Simulation summary

Within r²SCAN, scheelite-type BiF4Li is found to have an ε_inf of 2.77, an ionic dielectric constant of 16.0, a refraction index of 1.67, a refractive index anisotropy (Δn) of 0.082, a sub-gap reflectivity R of 0.062 and an electronic part of the polarisability (αel) of 6.91 Å³ per formula unit.

Within r²SCAN+D3(BJ), a neutral native iodine interstitial (I_i) in Au2BrI in Cmme, no. 67 (simulation box of 32 atoms) is found to have a displacement d_max of the most displaced host atom of 3.331 Å.

As2BaSi in I-42d, no. 122 (temperature: 300) was studied in Boltzmann equation in r²SCAN+rVV10, where its r2SCAN BTE lattice thermal conductivity at 300 K, averaged over x, y and z equals 1.75 W m-1 K-1, its minimum principal component of κph(300 K) from the BTE at the r²SCAN level equals 1.12 W m-1 K-1, its r2SCAN Boltzmann-transport lattice thermal conductivity anisotropy (highest/lowest direction) at 300 K equals 1.85, its average frequency-normalised phonon linewidth at 300 K (Boltzmann transport, r2SCAN) equals 1.78 % and its r2SCAN BTE coherent share of κ_lat at 300 K equals 6.00 %.

Within r²SCAN+U, LaBiNiGeO6 in R3 is found to have a crystal density of 8.08 g/cm³ and a formation energy ΔEcp relative to the most competing phases of 46 meV per atom.

Ga5P3Se3 in Pmm2, no. 25 (evaluated at temperature T = 300 K) was studied in r²SCAN, where its κ_lat (a axis) equals 18 W m-1 K-1, its κ_lat (b axis) equals 8.3 W m-1 K-1 and its lattice thermal conductivity κl in the c direction equals 10 W m-1 K-1.

Within r²SCAN, P3V2 in C2/m, no. 12 is found to have a crystal density of 4.89 g/cm³, a formation energy ΔEcp relative to the most competing phases of 41 meV per atom, a cohesive energy of 4.62 eV/atom and a N(EF) of 0.25 per eV per atom.

The (113) facet of Co3Ni8 in C2/m, no. 12 (terminated by Co3Ni8 over Co3Ni8) was studied in r²SCAN, where its WF equals 4.95 eV.

lithium periodate in P21/c, no. 14 was studied in r²SCAN, where its F_vib(50 K) equals 68 meV per atom, its F_vib(100 K) equals 65 meV per atom, its F_vib(200 K) equals 52 meV per atom, its F_vib(298 K) equals 32 meV per atom, its F_vib(600 K) equals -65 meV per atom and its F_vib(1000 K) equals -249 meV per atom.

Within r²SCAN, Li3PuS6Ti2 in C2/m, no. 12 is found to have a ΔHf of -1.69 eV/atom.

Hf3Te2 in I4/mmm, no. 139 (biaxial ε∥ = -0.75%, (001) plane) was studied in rVV10, where its lowest Γ-point phonon frequency excluding acoustic modes (imaginary reported as negative) equals 58.49 cm^-1.

FeGa3 in P42/mnm (+1.5% uniaxial strain along [100], other dimensions held) was studied in PBEsol, where its mh* (harmonic average over directions) equals 1.277 m_e, its total energy per atom referenced to zero strain equals 2.246 meV per atom and its applied uniaxial stress (σ > 0 for tension) equals 3.119 GPa.

Within r²SCAN, As2Ca3Pd in Pnma, no. 62 is found to have a Pd–As nearest-neighbor distance of 2.58 Å and a Ca–Pd nearest-neighbor distance of 2.90 Å.

F6Fe2Zn in P42/mnm, no. 136 (evaluated at temperature T = 300 K) was studied in r²SCAN+U, where its third-order force as a percentage of the second-order force for classical thermal displacements equals 23, its 100 × τ_4ph⁻¹/τ_total⁻¹ for heat-carrying modes equals 12 and its 100 × κC/(κP + κC) equals 9.

Within MACE-MPA-0 (machine-learned potential), AgCuZr6 in Pm-3, no. 200 is found to have a lowest Γ-point phonon frequency excluding acoustic modes (imaginary reported as negative) of 84.10 cm^-1.

Within r²SCAN+rVV10, a scandium-for-zinc substitution (Sc_Zn) in zinc silicate phase II (1 out of 8) is found to have a computed largest gap near EF of 3.421 eV and a computed E_LUMO − E_HOMO of 0.000 eV. Measurements on undoped Zn2SiO4 (willemite, R-3) find a band gap of 5.4 eV.

Within MACE-MPA-0 (machine-learned potential), Br5MoORb2 in I4mm, no. 107 (remark: doubtful: it relaxed to a cell whose proportions differ from the given one's by over 8%) is found to have a lowest Γ-point phonon frequency excluding acoustic modes (imaginary reported as negative) of -26.90 cm^-1.